Task: estimate the GGA-PBE result for rhombohedral Fe4 Mn1 Si2 Ti1 (space group No. 166).
Answer: net moment 3.00 μB per formula unit

Q: What does r²SCAN+rVV10 give for Rb2TiBr6 (space group Fm-3m)?
A: The net moment is 0.00 μB per formula unit.

Task: estimate the r²SCAN result for Mn2ScO5 (space group Cmcm).
Answer: net moment 0.00 μB per formula unit

Task: estimate the r²SCAN+rVV10 result for monoclinic Cu2 Se3 Si1 Te1 Zn1 (space group No. 8).
Answer: net moment 0.00 μB per formula unit